DFT results

scattering in proportion to the density of states in r2SCAN with spin-orbit coupling run on Bi2Sb2Se3 in R-3m, temperature: 300, doping: 20 finished: n-type Seebeck coefficient S (n = 10²⁰ cm⁻³, T = 300 K, scattering rate ∝ DOS) = -13 uV/K, Seebeck coefficient at room temperature and a hole concentration of 10²⁰ cm⁻³ (scattering rate proportional to the DOS) = 18 uV/K
scattering in proportion to the density of states in r2SCAN with spin-orbit coupling run on BiYAg₂S₄ in R-3m, no. 166, temperature: 300, doping: 20 finished: n-type Seebeck coefficient S (n = 10²⁰ cm⁻³, T = 300 K, scattering rate ∝ DOS) = -27 uV/K, Seebeck coefficient at room temperature and a hole concentration of 10²⁰ cm⁻³ (scattering rate proportional to the DOS) = 255 uV/K